Calculated properties

| Crystal | Symmetry | Theory | Isochoric specific heat at 298 K [J/(g K)] |
|---|---|---|---|
| titanium(III) oxybromide | No. 59 | r2SCAN+U+rVV10 | 0.441 |
| SrFeAlO4 | No. 82 | r2SCAN+U | 0.555 |
| CaFe2(P2O7)2 | No. 2 | r2SCAN+U | 0.677 |
| LaY3V4O16 | No. 21 | r2SCAN | 0.514 |
| Mg2Mo3O8 | P63mc | r2SCAN+U | 0.497 |
| CsBe4(BO3)3 | No. 62 | r2SCAN | 0.663 |
| alpha-BIBO | No. 5 | r2SCAN | 0.417 |